Calculated properties

[HSE06 hybrid DFT] molybdenite (MoS2) [P63/mmc], point defect H_{i}: total spin moment for q = +1 = 0 Bohr magnetons, total spin moment for q = 0 = 1 Bohr magnetons, total spin moment for q = -1 = 0 Bohr magnetons
[HSE06 hybrid DFT] monoclinic InGaZnO4 [P2/m], N_{O}-Sn_{In} associate, long-range-ordered alloy (remark: N_O–Sn_In(+5) may not be converged): total spin moment for q = +5 = 1 Bohr magnetons
[HSE06 hybrid DFT] zinc blende SiGe, B_{Ge}-P_{Si} associate, long-range-ordered alloy: total spin moment for q = 0 = 0 Bohr magnetons
[HSE06 hybrid DFT] alpha-Al2O3 [R-3c], C_{Al}-v_{O} associate (remark: a lower state of C_Al–v_O(+4) may be missing; C_Al–v_O(+4) may not be converged; C_Al–v_O can rearrange into a lower defect): total spin moment for q = +4 = 1 Bohr magnetons
[HSE06 hybrid DFT] α-quartz SiO2, B_{Si}-C_{Si} associate (remark: the host may rearrange around B_Si–C_Si(+1)): total spin moment for q = +1 = 2 Bohr magnetons
[HSE06 hybrid DFT] CuAu-I ordered InGaAs2 [P-4m2], Si on Ga's site next to Si on Ga's site, an ordered alloy (remark: Si_Ga–Si_Ga(+2) can rearrange into a lower defect): total spin moment for q = +2 = 0 Bohr magnetons
[HSE06 hybrid DFT] Si-I, As_{Si}-v_{Si} associate (remark: another spin is within 0.1 eV): total spin moment for q = -1 = 0 Bohr magnetons
[HSE06 hybrid DFT] zinc blende ZnS, Cl_{S}-H_{i} associate (remark: Cl_S–H_i(+2) is lower with its parts further apart): total spin moment for q = +2 = 0 Bohr magnetons
[HSE06 hybrid DFT] HfZrO4 [Pc], W_{Hf}-v_{O} associate, long-range-ordered alloy (remark: another spin is within 0.1 eV): total spin moment for q = +2 = 0 Bohr magnetons